crystal  space group  system  functional  remark  result
K₃SbS₄ (potassium tetrathioantimonate)  I-43m  -  DFT (r2SCAN)  -  crystal density 2.62 g/cc; energy relative to the most stable decomposition products 7 meV atom⁻¹; cohesive energy Ec 3.18 eV atom⁻¹
TaPd₃Au  C2/m  -  DFT (r2SCAN)  -  minimum tantalum–palladium bond distance d_min 2.67 angstrom; minimum palladium–gold bond distance d_min 2.73 angstrom
Ca₂CrNbO₆  Fm-3m  -  r²SCAN+U  -  energy above the convex hull 82 meV atom⁻¹; crystal density 4.52 g/cc
Sr₂IrNbO₆  P2₁/m  -  DFT (r2SCAN)  -  energy above the convex hull 31 meV atom⁻¹; cohesive energy Ec 6.01 eV atom⁻¹; crystal density 7.30 g/cc; SOC-corrected formation energy -2.597 eV atom⁻¹
CuGeAsS  R3m  p-type carriers  r²SCAN+SOC  The undoped crystal's own electrons and holes change the coefficient by 10 μV/K or more up to 10²⁰ per cm³ at 300 K, up to 10²⁰ at 600 K and up to 10²¹ at 900 K, and the second set's often at heavier doping and lower temperature too. Those values, of which some even have their sign reversed, hang on the overlap, and on giving electrons and holes the same relaxation time. r2SCAN can close a real gap. HSE06 gives these bands a gap of 0.40 eV  absolute Seebeck coefficient S(T = 900 K) at doping level N = 1e+18 cm⁻³ -81 μV/K; absolute Seebeck coefficient S(T = 900 K) at doping level N = 1e+19 cm⁻³ -77 μV/K; absolute Seebeck coefficient S(T = 900 K) at doping level N = 1e+20 cm⁻³ -32 μV/K; absolute Seebeck coefficient S(T = 900 K) at doping level N = 1e+21 cm⁻³ 94 μV/K
BiAlH₆  Fm-3m  -  DFT (PBEsol)  doubtful: two programs disagree under PBEsol  refractive index at 589 nm 2.862; optical extinction coefficient at a wavelength of 193 nm 0.901
Zn₂Sn₂Sb₃N (110) surface  C2  -  DFT (r2SCAN)  -  surface energy γ 0.5 J/m^2
Sr₂CaP₂  Ibam  P interstitial (Pᵢ)  r²SCAN+rVV10 with HSE06 band edges  further charges may be stable  ε(1+/1-) − Ev 0.65 eV; Ec − ε(1+/1-) 1.31 eV
film of Ni₂In₃ on ZnO(10-10)  -  -  r²SCAN with HSE06 band edges  this method failed its lab check  n-type Schottky barrier height -0.07 eV; p-type Schottky barrier height 2.57 eV
BaY₂Te₄  Pnma  Ba on the Y site (BaY), Wyckoff 4c, x = 0.06, y = 0.25, z = 0.39  r²SCAN+rVV10 with HSE06 band edges  -  ε(0/1-) − Ev 0.03 eV; Ec − ε(0/1-) 1.38 eV
tetragonal zirconium(IV) oxide  -  -  DFT (r2SCAN)  -  r2SCAN Boltzmann-transport lattice thermal conductivity κl along the best-conducting direction at 300 K 6.08 W m-1 K-1
Ag2SbSe2S  Cmc21  -  r²SCAN+rVV10  -  ε′(633 nm) 6.6; imaginary part of the dielectric function at 633 nm 1.4
Ba₄Bi₃MgO₁₂  Im-3m  -  DFT (r2SCAN)  -  imaginary part of the interband dielectric function at 3 eV 2.2; imaginary part of the interband dielectric function at 5 eV 1.9
V₂MoCr₃  Cmmm  -  DFT (r2SCAN)  -  volume magnetization μ0M 0.19 T; spin polarization of the density of states at the Fermi level -57 %
Sc₂TiIr₃  Cmmm  -  DFT (r2SCAN)  -  dip position in the reflection spectrum 480 nm; reflectance at the local minimum of the reflection spectrum 43 %
MgNi₂O₄  I4₁/amd  -  r²SCAN+U  -  Mg root mean square displacement (1D RMSD) at 298 K 0.072 angstrom; Ni root mean square displacement (1D RMSD) at 298 K 0.059 angstrom; O root mean square displacement (1D RMSD) at 298 K 0.073 angstrom
TiMnCo₂Rh₂Al₂  P-4m2  -  DFT (r2SCAN)  -  Mn quadrupolar coupling constant CQ (absolute value) 2.94 MHz; highest ν_NQR(Mn) 0.881 MHz; principal component of the electric field gradient at the cobalt site -1.76 ×10²¹ V/m²; EFG asymmetry parameter η at the Co site 0.33; Co quadrupolar coupling constant CQ (absolute value) 17.8 MHz; highest ν_NQR(Co) 3.78 MHz
K₁₉InSn(CN₂)₁₁  P1  -  r²SCAN+rVV10  -  EST(h⁺) 1.03 eV; hole polaron level depth (ε_pol − E_VBM) 2.18 eV
Ni₂Pt₈Cu  C2/m  -  DFT (r2SCAN)  -  Ni 3d PDOS at EF (states/eV/Ni atom) 0.87; Pt 5d PDOS at EF (states/eV/Pt atom) 0.83; Cu 3d PDOS at EF (states/eV/Cu atom) 0.26
PrAu₂Al₃  P6/mmm  -  DFT (r2SCAN)  -  atomic volume 19 A^3/atom
La₂Ir₃PtSn₄  P-4m2  -  DFT (r2SCAN)  -  5d orbital population per Pt atom (occupied states) 9.0; occupied Pt 5d band center relative to the Fermi level -3.57 eV; 5s orbital population per Sn atom (occupied states) 1.3; occupied Sn 5s band center relative to the Fermi level -8.05 eV; 5p orbital population per Sn atom (occupied states) 2.6; occupied Sn 5p band center relative to the Fermi level -3.47 eV
amorphous SiB₂C₂.₃₃₃N₁.₃₃₃ (density 2.586 g/cm³)  -  -  r²SCAN with HSE06's shift  a learned potential made the glass; this method failed a lab check: refractive index  refractive index at 633 nm 2.753
Cs₃Sr₂PaO₆  C2/m  -  DFT (r2SCAN)  -  conduction-band effective mass at 2° from the a axis 0.47 m_0; electron effective mass along b 0.60 m_0; electron m* at 2° relative to the a–b plane normal 1.9 m_0
Sc₂HfB₆  P6/mmm  -  DFT (r2SCAN)  -  density of states at the Fermi energy 0.24 per eV per atom
UIrGa₅  P4/mmm  substitutional Al impurity at the Ga site (AlGa) (12-fold site), site fraction 1/20  hybrid DFT (HSE06)  -  calculated HOMO-LUMO gap 0.000 eV
YBiTe3  R3m  -  r²SCAN+rVV10 shifted to the HSE06 gap  -  refractive index for 589 nm light polarised normal to the c axis 4.61; refractive index at 589 nm for light polarized along c 4.86
NiMnO₂F₂  P2/c  -  r²SCAN+U and HSE06  -  position of the strongest infrared absorption band 563 cm⁻¹; absolute infrared intensity of the most intense band 1419 km/mol; sum of IR intensities 3190 km/mol; highest infrared-active longitudinal optical mode frequency 749 cm⁻¹
HoCu₂Ge₂  I4/mmm  -  DFT (r2SCAN)  -  imaginary part of the interband dielectric function at 3 eV 13; imaginary part of the interband dielectric function at 5 eV 10
Bi₃MnSe₆  P2₁/m  -  r²SCAN+rVV10  -  principal component of the electric field gradient at the manganese site -0.90 ×10²¹ V/m²; EFG asymmetry parameter η at the Mn site 0.62; Mn quadrupolar coupling constant CQ (absolute value) 7.21 MHz; highest ν_NQR(Mn) 2.03 MHz
Sc₃MnRh₄  P4/mmm  -  DFT (r2SCAN)  -  principal component of the electric field gradient at the manganese site 0.31 ×10²¹ V/m²; EFG asymmetry parameter η at the Mn site 0.00; Mn quadrupolar coupling constant CQ (absolute value) 2.46 MHz; highest ν_NQR(Mn) 0.739 MHz
Hf₂RhIr  Pmmn  -  DFT (r2SCAN)  -  atomic volume 17 A^3/atom
Ba₃P₂S₈ (barium tetrathiophosphate)  P-3m1  p-type carriers  HSE06+SOC  -  absolute Seebeck coefficient S(T = 900 K) at doping level N = 1e+18 cm⁻³ 681 μV/K; absolute Seebeck coefficient S(T = 900 K) at doping level N = 1e+19 cm⁻³ 483 μV/K; absolute Seebeck coefficient S(T = 900 K) at doping level N = 1e+20 cm⁻³ 291 μV/K; absolute Seebeck coefficient S(T = 900 K) at doping level N = 1e+21 cm⁻³ 146 μV/K